[DFT (PBE)] K2NiP2 (space group Cmcm): volume of the conventional unit cell (20 atoms) = 523.8 Å³